Within HSE06+SOC, electrons in CaAl2Ge2O8 (P-3) is found to have a Seebeck coefficient at 300 K (doping 1e+18 per cm³) of -388 μV/K, a Seebeck coefficient at 300 K (doping 1e+19 per cm³) of -199 μV/K and a Seebeck coefficient at 300 K (doping 1e+20 per cm³) of -61 μV/K.

Ti₂MoAlN₂ (Imm2) (pressure: 8 GPa) was studied in r2SCAN meta-GGA (remark: without LO-TO splitting), where its top optical phonon equals 701 cm-1.

AlB2N3 (P-4m2) was studied in HSE06 hybrid DFT, where its volume equals 7.2 Å³/atom.

Zr₈O₂N (P3̄m1) was studied in r2SCAN meta-GGA, where its bulk modulus equals 128 GPa.